{"compound": "rhombohedral Pa2SiSe", "space_group": "R-3m", "method": "r2SCAN", "conventional cell volume (hexagonal axes, Z = 3) [Å³]": 287.3}
{"compound": "tetragonal Pb2PdHgO4", "space_group": "P4/mmm", "method": "PBEsol", "unit cell volume [Å³]": 142.1, "number of formula units Z": 1}
{"compound": "orthorhombic Na4GaVN4", "space_group": "P2_12_12", "method": "r2SCAN", "unit cell volume [Å³]": 270.0, "number of formula units Z": 2, "volume per atom [Å³]": 13.50}
{"compound": "rhombohedral Bi", "space_group": "R-3m", "method": "PBE", "unit cell volume (hexagonal axes) [Å³]": 221.0, "number of atoms in the cell": 6}
{"compound": "cubic SrTiO3", "space_group": "Pm-3m", "method": "PBEsol", "unit cell volume (5 atoms) [Å³]": 58.91}
{"compound": "orthorhombic Ti3Ga5", "space_group": "Pmmm", "method": "r2SCAN", "volume of the conventional unit cell (8 atoms) [Å³]": 123.6}
{"compound": "monoclinic MgHfTa2O8", "space_group": "P2", "method": "PBEsol", "volume of the conventional unit cell [Å³]": 138.2, "number of atoms in the cell": 12}
{"compound": "rhombohedral Mg7B", "space_group": "R-3m", "method": "r2SCAN", "conventional cell volume (hexagonal axes, 48 atoms) [Å³]": 960.5, "volume per atom [Å³]": 20.01}
{"compound": "rhombohedral CaAl2As2", "space_group": "R-3m", "method": "WC", "cell volume (hexagonal axes) [Å³]": 347.3, "number of atoms in the cell": 15}
{"compound": "orthorhombic Ta3NiN", "space_group": "Cmcm", "method": "r2SCAN", "unit cell volume [Å³]": 273.0, "number of formula units Z": 4, "volume per atom [Å³]": 13.65}
{"compound": "monoclinic Mn3FeB4", "space_group": "Pm", "method": "PBEsol", "cell volume (Z = 1) [Å³]": 64.05, "volume per atom [Å³]": 8.007}
{"compound": "trigonal CdTiSO6", "space_group": "P312", "method": "r²SCAN+rVV10", "cell volume (Z = 1) [Å³]": 96.13}
{"compound": "tetragonal Zr4Ag", "space_group": "I4/mmm", "method": "MEAM (force field)", "cell volume V (10 atoms) [Å³]": 220.5}
{"compound": "BeCd4STe4", "space_group": "Imm2", "method": "HSE06", "conventional cell volume [Å³]": 604.4, "number of formula units Z": 2}
{"compound": "WRuOs", "space_group": "Cmcm", "method": "r2SCAN", "conventional cell volume (Z = 16) [Å³]": 694.6}
{"compound": "tetragonal SnS", "space_group": "P4_2/mmc", "method": "r2SCAN", "unit-cell volume (Z = 2) [Å³]": 105.3}